Simulation summary

crystal & symmetry & functional & remark & result \\
\hline
SnGe4O5 & I4/mmm, #139 & MACE-MPA-0 (machine-learned potential) & doubtful: it relaxed to a cell whose proportions differ from the given one's by over 8% & unit cell volume 323.7 Å³; number of formula units Z 2 \\
MnCu2Cs3Br8 & P-3m1, #164 & r²SCAN+U+rVV10 & - & conventional cell volume (Z = 1) 467.9 Å³ \\
AlB2-type Al2Th & - & DFT (PBEsol) & - & volume of the conventional unit cell (3 atoms) 68.37 Å³ \\
SnGe3Si12 & R3m, #160 & r2SCAN meta-GGA & - & conventional cell volume (hexagonal axes) 1026 Å³; number of atoms in the cell 48; volume per atom 21.37 Å³ \\
NbYO4 & P2/c, #13 & MACE-MPA-0 (machine-learned potential) & - & unit cell volume 152.8 Å³; number of formula units Z 2 \\
PbHgF6 & R-3, #148 & PBEsol+D3 & - & volume of the unit cell (hexagonal axes) 361.6 Å³; number of atoms in the cell 24 \\
CrCl3 & R-3c, #167 & HSE06 hybrid DFT & - & unit cell volume (hexagonal axes) 500.4 Å³; number of formula units Z 6 \\
Pd4Y3 & R-3, #148 & r2SCAN meta-GGA & - & unit cell volume (hexagonal axes) 864.4 Å³; number of atoms in the cell 42 \\
SnAuAg3 & Cm, #8 & r2SCAN meta-GGA & - & unit-cell volume 185.2 Å³; number of formula units Z 2; volume per atom 18.52 Å³ \\
Zn3La2Ca & P4/mmm, #123 & SevenNet-0 (machine-learned potential) & - & volume of the conventional unit cell (6 atoms) 157.1 Å³ \\
SnCd2GeAs4 & Aem2, #39 & DFT (PBEsol) & - & volume of the conventional unit cell 855.0 Å³; number of formula units Z 4; volume per atom 26.72 Å³ \\
CdGaInO4 & R3m, #160 & DFT (PBE) & - & volume of the conventional unit cell (hexagonal axes, 21 atoms) 282.5 Å³; volume per atom 13.45 Å³ \\
CoRu3WSi5 & P4mm, #99 & r²SCAN+rVV10 & - & cell volume V (10 atoms) 122.3 Å³ \\
Sn2In3Pd4 & C2/m, #12 & PET-OMat-S (machine-learned potential) & - & cell volume (18 atoms) 376.0 Å³; volume per atom 20.89 Å³ \\
Al3CuCo2 & C2/m, #12 & r2SCAN meta-GGA & doubtful & unit cell volume 287.0 Å³; number of atoms in the cell 24 \\
Ge3As4 & P63/m, #176 & DFT (PBE) & - & volume of the conventional unit cell (14 atoms) 390.5 Å³ \\